First-principles data

When Sr2Pd2Au (Immm) is calculated with DFT (r2SCAN), the width of the hyperbolic frequency range is 0.00 eV and the average interband dielectric loss factor ε″ over the 800–2500 nm band is 20. When Y2ZnMnO6 (P21/c) is calculated with r2SCAN+U, the mean Mn spin moment together with the spin it induces in its surroundings is 3 μB. We ran DFT (r2SCAN) on Hf6InSn (P4/mmm) and found that its N(EF) is 0.69 per eV per atom. We ran DFT (r2SCAN) on YHfRu2 (P4/mmm) and found that its main component Vzz of the EFG tensor at Ru is 1.93 ×10²¹ V/m², its (Vxx − Vyy)/Vzz at the Ru site is 0.91, its size of the Ru NMR quadrupolar coupling CQ is 21.5 MHz and its highest ν_NQR(Ru) is 5.76 MHz. We ran DFT (r2SCAN) on Mg2Se3O8 (C2/c) and found that its hole eff. mass (4° from [10−1]) is 3.0 m_e, its m*h,b is 7.7 m_e and its effective hole mass mh parallel to [101] is 14 m_e. When Dy3ReO7 (C2221) (at 600 K) is calculated with DFT (r2SCAN), the κph is 1.8 W/(m·K), the lattice thermal conductivity without isotope scattering is 1.8 W/(m·K), the lattice thermal conductivity of a polycrystal with 100 nm grains is 1.6 W/(m·K), the thermal diffusivity due to phonons is 0.63 mm²/s, the CV per unit volume is 2.95 MJ/(m³ K) and the anharmonic linewidth/frequency (heat-capacity-weighted, %) is 6.6. When NaCd2Zn2As3 (R-3m) is calculated with r2SCAN shifted to the HSE06 gap, the refractive index for 589 nm light polarised normal to the c axis is 4.38 and the nc(589 nm) is 4.22. When the nickel monoboride (010)/c-BN(100) interface is calculated with r2SCAN+rVV10 (remark: this method failed a lab check: work of separation), the separation work is 1.67 J m-2. When Rh3Ir (Pm-3m) is calculated with GAM, the calculated band gap is 0.00 eV. We ran DFT (r2SCAN) on CoAlF6 (R-3) and found that its largest atomic spin magnetic moment is 3.229 μB. We ran r2SCAN+rVV10 on NbMoS4 (P-6m2) and found that its G is 33.7 GPa, its Young's modulus is 83.8 GPa, its Poisson's ratio (μ) is 0.24, its crystallographic density Dx is 4.69 g/cm3, its bulk modulus is 37.1 GPa and its universal anisotropy index A^U is 5.6. We ran r2SCAN+U on FeGaF6 (R-3) and found that its main component Vzz of the EFG tensor at Fe is -0.51 ×10²¹ V/m², its (Vxx − Vyy)/Vzz at the Fe site is 0.00, its main component Vzz of the EFG tensor at Ga is -0.37 ×10²¹ V/m², its (Vxx − Vyy)/Vzz at the Ga site is 0.02, its size of the Ga NMR quadrupolar coupling CQ is 1.54 MHz and its highest ν_NQR(Ga) is 0.771 MHz. We ran r2SCAN+rVV10 on the (110) surface of Nd2BiN (P4/nmm) (ending in half a plane of Nd over NdBiN) and found that its surface relaxation Δz of the outer Nd atoms (relative to the slab center, outward positive) is -0.31 Å. We ran DFT (r2SCAN) on the YbRh2 (311) surface (Fd-3m) (terminated by Rh over Yb and, on the other side, terminated by Yb over 3 Rh) and found that its mean surface energy γ is 1.85 J m-2 and its tensile surface stress averaged over both faces and all in-plane directions is 2.1 N/m. We ran r2SCAN shifted to the HSE06 gap on Ho4Zr3O12 (P-1) (remark: 4f levels left out) and found that its lowest photon energy with direct absorption coefficient α_dir ≥ 1 μm⁻¹ is 5.99 eV, its calculated onset energy in excess of the band gap Eg is 0.16 eV, its lowest photon energy with direct absorption coefficient α_dir ≥ 10 μm⁻¹ is 6.33 eV, its α at 589 nm (direct transitions only) is 0.00 per μm and its ideal solar conversion efficiency of a 0.5 micron thick PV cell without phonon-assisted absorption is 0.0 %. We ran DFT (r2SCAN) on ScCo4Ga3 (P4/mmm) and found that its ε′(633 nm) is 8.0 and its ε″(633 nm) is 20.